Computed values

r2SCAN+U predicts that NiV3O8 (P1) has a C11 of 236 GPa, a C12 of 86.8 GPa, a C13 of 111 GPa, a C22 of 244 GPa, a C23 of 106 GPa and a C33 of 262 GPa.
DFT (r2SCAN) predicts that intermetallic ZrNi<sub>2</sub>Ga<sub>2</sub> (P4/nmm) has a free-carrier plasma frequency of 3.98 eV, a root-mean-square Fermi velocity of 3.93 ×10⁵ m/s, a product of electrical resistivity ρ and carrier mean free path λ of 12.8 ×10⁻¹⁶ Ω m², a minimum unscreened plasma frequency of 2.36 eV, a maximum plasma frequency of 4.58 eV and a ρλ product along the best axis of 9.84 ×10⁻¹⁶ Ω m².
hybrid DFT (HSE06) gives F on As's site in BaZnAsF (P4/nmm) (remark: further charges may be stable) a (0/2+) CTL above the VBM of 0.53 eV and a (0/2+) CTL below the CBM of 0.47 eV.
hybrid DFT (HSE06) gives a N dopant on a S site in copper indium gallium sulfide (Cu<sub>2</sub>InGaS<sub>4</sub>) (I-4) a (1-/0) CTL above the VBM of 0.54 eV and a (1-/0) CTL below the CBM of 1.13 eV.
r2SCAN+rVV10 gives rubidium indium bromide (RbInBr<sub>6</sub>) (P1) a Br–Br nearest-neighbor distance of 2.40 Å, a closest In–Br contact distance of 2.52 Å and a closest Rb–Br contact distance of 3.49 Å.
DFT-PBEsol predicts that Zn<sub>6</sub>S<sub>2</sub>TeSe<sub>3</sub> (P1) (+1.5% [001] uniaxial strain) (remark: doubtful) has a static ε<sub>r</sub> of 10.
DFT (r2SCAN) gives tantalum osmium carbide (TaOsC) (P4/nmm) a crystal density of 17.31 g cm⁻³, a signed distance to the hull of all other phases (positive above) of 147 meV per atom, an atomisation energy per atom of 8.21 eV/atom and a DOS at the Fermi level of 0.43 per eV per atom.
DFT (r2SCAN) gives tantalum ruthenium silicide (Ta<sub>2</sub>RuSi<sub>2</sub>) (P4/mbm) a C44 of 131.7 GPa, a Poisson's ratio (Voigt–Reuss–Hill average) of 0.258, a speed of sound (longitudinal, polycrystalline) of 5.995 km s⁻¹, a polycrystalline transverse sound velocity of 3.425 km s⁻¹ and a Θ<sub>D</sub> (elastic) of 459.7 K.
DFT (r2SCAN) predicts that intermetallic CaFe<sub>3</sub>Ga<sub>2</sub> (P6/mmm) (remark: the magnetic order is undecided) has a maximum local moment m<sub>max</sub> of 2.56 μ_B, a saturation magnetisation μ_0M_s of 0.84 T, a magnitude of the spin polarisation of the Fermi-level density of states of 47 % and an E(lowest non-FM order) − E(FM) of 2 meV per magnetic atom.
DFT (r2SCAN) predicts that intermetallic Ni<sub>2</sub>Rh<sub>5</sub>Pt<sub>2</sub> (C2/m) has a free-carrier plasma frequency of 4.83 eV, a root-mean-square Fermi velocity of 3.38 ×10⁵ m/s, a product of electrical resistivity ρ and carrier mean free path λ of 8.24 ×10⁻¹⁶ Ω m², a minimum unscreened plasma frequency of 4.43 eV, a maximum plasma frequency of 5.06 eV and a ρλ product along the best axis of 7.67 ×10⁻¹⁶ Ω m².
r2SCAN+rVV10 predicts that intermetallic BaSn<sub>2</sub>Bi (Cm) has a 5p-projected electron count per Ba site in the occupied bands of 6.0, an E<sub>F</sub>-referenced center of mass of the occupied Ba 5p partial DOS of -13.88 eV, a 5s-projected electron count per Sn site in the occupied bands of 1.7, an E<sub>F</sub>-referenced center of mass of the occupied Sn 5s partial DOS of -6.83 eV, a 5p-projected electron count per Sn site in the occupied bands of 2.7 and an E<sub>F</sub>-referenced center of mass of the occupied Sn 5p partial DOS of -2.59 eV.
r2SCAN+rVV10 gives cesium sodium cadmium sulfide (CsNaCdS<sub>2</sub>) (I-4m2) a hull distance of 2 meV per atom, an atomisation energy per atom of 3.05 eV/atom and a crystal density of 4.05 g cm⁻³.
DFT (r2SCAN) predicts that CuLi<sub>2</sub>P<sub>2</sub>O<sub>7</sub> (C2/c) has a bulk/shear modulus ratio of 2.18, a longitudinal speed of sound of 5.50 km s⁻¹, a shear wave velocity of 2.93 km s⁻¹, an average acoustic velocity of 3.28 km s⁻¹, a Debye temperature θ<sub>D</sub> of 423 K and a minimal lattice thermal conductivity (k<sub>min</sub>) of 1.2 W/m·K.
DFT (r2SCAN) gives Nb2CrMn5B2 (P4/mbm) a bulk elastic modulus of 132 GPa.
MS2 gives CdAlSbSe (R3m) (-2% biaxial strain in the (0001) plane) a strain energy per atom of 7.829 meV per atom and an average in-plane stress (tensile positive) of -2.202 GPa.
DFT (r2SCAN) gives HfCo2Si2 (I4/mmm) a dimensionless electron–phonon coupling (EPC) strength λ of 0.22, a proportion of the total e-ph coupling strength λ carried by the three lowest-lying branches of 39 %, a T<sub>c</sub> of 0.00 K, an anisotropic T<sub>c</sub> of 0.00 K, a phonon-enhanced Sommerfeld coefficient of 5.7 mJ/(K² mol of formula units) and a D(E<sub>F</sub>) including both spins of 0.40 per eV per atom.